DD-PBE0 gives SnBrI (space group Pnma) (+0.5% (001) biaxial strain) a calculated bandgap of 3.16 eV.

r2SCAN+rVV10 predicts that orthorhombic ScSi(010) deposited on orthorhombic Bi<sub>2</sub>S<sub>3</sub>(100) has a shortest interatomic distance across the interface of 2.47 Å.

r2SCAN+U predicts that the potassium manganese vanadium fluoride K<sub>2</sub>MnVF<sub>6</sub> (space group Fm-3m) has a bulk modulus of 74 GPa.

r2SCAN predicts that the Sr-Pt-Al compound Sr<sub>2</sub>Pt<sub>3</sub>Al<sub>9</sub> (space group C2/c) has a number of 5d electrons per platinum atom in filled states of 9.0, a band center ε_5d − E<sub>F</sub> of occupied Pt states of -4.38 eV, a number of 3p electrons per aluminum atom in filled states of 2.3 and a band center ε_3p − E<sub>F</sub> of occupied Al states of -3.51 eV.

r2SCAN gives the yttrium gallium silicide Y<sub>10</sub>Ga<sub>3</sub>Si<sub>3</sub> (space group P-62m) a B of 66.7 GPa.

r2SCAN + SOC predicts that conduction electrons in lanthanum copper tungsten oxide LaCuW<sub>2</sub>O<sub>8</sub> (space group P-1) has a Seebeck coefficient at 900 K and a carrier concentration of 1e+18 cm⁻³ of -748 μV/K, a Seebeck coefficient at 900 K and a carrier concentration of 1e+19 cm⁻³ of -551 μV/K, a Seebeck coefficient at 900 K and a carrier concentration of 1e+20 cm⁻³ of -353 μV/K and a Seebeck coefficient at 900 K and a carrier concentration of 1e+21 cm⁻³ of -160 μV/K.

r2SCAN+rVV10 predicts that Ba2AuP (space group R-3m) has an energy above hull (E<sub>hull</sub>) of 82 meV per atom, an E<sub>coh</sub> of 3.96 eV per atom, a ρ<sub>calc</sub> of 5.82 g/cm³ and a DFT+SOC formation energy of -0.985 eV per atom.

r2SCAN predicts that the palladium boride Pd<sub>6</sub>B (space group Fddd) has a mean atoms-in-molecules (AIM) charge on Pd of -0.08 e and a mean atoms-in-molecules (AIM) charge on B of 0.47 e.